Calculated properties

1. Cu3Co (Pmmm): DFT-r2SCAN (remark: another spin order may be lower) net magnetic moment 1.87 μB/formula unit
2. Y3ScCu2 (Pmc21): DFT-r2SCAN net magnetic moment 0.00 μB/formula unit
3. lithium tantalate (Pnna): DFT-r2SCAN net magnetic moment 0.00 μB per formula unit
4. MnFe3AuN4 (Cm): DFT-r2SCAN net moment 0.00 μB/formula unit
5. Nb4Mn4Ni4GaSi3 (P-43m): DFT-PBEsol (remark: doubtful; another spin order may be lower) magnetic moment 3.19 μB per formula unit
6. TlRuCrO6 (P312): DFT-HSE06 (remark: doubtful; other calculations of this phase find no net moment) magnetic moment 1.00 μB per formula unit
7. CdCl2-type nickel chloride: revPBE+U (remark: other calculations of this phase find no net moment) net moment 2.00 μB/formula unit
8. NbWCo6 (Pmm2): DFT-HSE06 (remark: another spin order may be lower) net magnetic moment 6.82 μB/formula unit